According to DFT-r2SCAN, Au₆InSn (space group P4/mmm) has an interband ε2 (0.5 eV) of 117, an interband ε2 (0.75 eV) of 68, an interband ε2 (1 eV) of 34, an interband ε2 (1.25 eV) of 23, an interband ε2 (1.5 eV) of 20 and an interband ε2 (2 eV) of 9.2.

According to DFT-r2SCAN, CuP3O8 (space group C2/m) has an electron density of states mass of 0.67 m_e, an effective density of conduction states at 300 K of 1.4e+19 per cm³, a distance to the next conduction band of 1.73 eV, a hole mass of 18 m_e, a hole density of states mass of 21 m_e and an effective density of valence states at 300 K of 2.5e+21 per cm³.

At the r²SCAN with HSE06 band edges level, the P_Si defect in KSi₂P₃ (space group C2/c) (crystallographic site 8f, atomic coordinates (0.22, 0.44, 0.63)) shows a unpaired electrons (charge +1) of 0.00 and a unpaired electrons (charge 0) of 1.

At the DFT-r2SCAN level, 121Sb Mössbauer spectroscopy of Ti₂Ni₉Sb (space group P4/mmm) shows an isomer shift against InSb (Sb) of 3.07 mm/s, a quadrupole coupling (Sb) of -2.05 mm/s, a field gradient Vzz (Sb) of 4.67 ×10²¹ V/m² and a field gradient's asymmetry (Sb) of 0.00.

According to r²SCAN+rVV10, BaLa2S4 (space group Cmcm) has a mean electron effective mass of 0.67 m_e.

According to r²SCAN+rVV10, Rb₃AuSe₂ (space group R3̄c) has an energy above hull of 0.0 meV/atom, a cohesive energy of 3.04 eV/atom, a density of 4.43 g/cm³ and a formation energy with spin-orbit coupling of -1.079 eV/atom.

At the DFT-r2SCAN level, SrPtZn (space group Cmcm) shows a density of 8.81 g/cm³, an energy above competing phases of 72 meV/atom, a cohesive energy of 3.69 eV/atom and a states at Fermi level of 0.31 per eV per atom.

According to DFT-r2SCAN, the V_Ca⁰ defect in CaPt₃P (space group C2/m) (30-atom supercell, elemental reference states) has a formation energy of 3.99 eV.

At the r²SCAN with spin–orbit coupling level, ZnTa₂N₄ (space group Fd3̄m) shows a r2SCAN gap with the coupling of 0.55 eV.

At the r²SCAN+rVV10 level, GeSe (space group Cmcm) shows a formation energy of -0.16 eV/atom. As measured, GeSe (Pnma) has a formation enthalpy of -50.3 kJ/mol (298.15 K).

At the DFT-r2SCAN level, Si₂OS₃ (space group P4̄n2) shows a bulk modulus of 16 GPa.

According to DFT-r2SCAN, Sm₁₀S₁₉ (space group P4₂/n) has a formation energy of -2.10 eV/atom.